Formula	Symmetry	Method	Result
Y4SiSbSe2	P2/m, no. 10	r2SCAN+rVV10	unit cell volume (8 atoms) 205.4 Å³
SrAl2Sb2O7	R32	r2SCAN+rVV10	unit cell volume (hexagonal axes, Z = 3) 572.4 Å³; volume per atom 15.90 Å³
BeTe	F-43m	DFT (PBE)	unit cell volume 181.8 Å³; number of formula units Z 4
Ca3BN3	P4/mmm, no. 123	r2SCAN+rVV10	unit cell volume 101.0 Å³; number of formula units Z 1; volume per atom 14.43 Å³
ScPt2Ga	Cmcm, no. 63	DFT (r2SCAN)	unit cell volume (16 atoms) 264.8 Å³
low cristobalite (silicon(IV) oxide)	-	BKS (force field)	unit cell volume 158.2 Å³; number of atoms in the cell 12
Mo4SiB4	P-4m2	DFT (r2SCAN)	unit cell volume (Z = 1) 94.23 Å³
ordered Hf0.5Ti0.5O2	P21/m, no. 11	PBEsol+U+D3(BJ)-ATM	unit cell volume (12 atoms) 125.5 Å³
CdV2P4O14	P-1, no. 2	PBE+U	unit cell volume 264.0 Å³; number of formula units Z 1
ErAgPb	P-62m, no. 189	DFT (r2SCAN)	unit cell volume 216.1 Å³; number of formula units Z 3
HfZr2N3	Immm	DFT (r2SCAN)	unit cell volume 142.9 Å³; number of atoms in the cell 12; volume per atom 11.91 Å³
A15 Mo3Ga	-	OFR2	unit cell volume (Z = 2) 119.1 Å³